Simulation summary

| Crystal | Space group | Method | Conventional cell volume [Å³] | Number of atoms in the cell |
|---|---|---|---|---|
| BaSrCa2P2O | I4mm | HSE06 | 344.6 | 14 |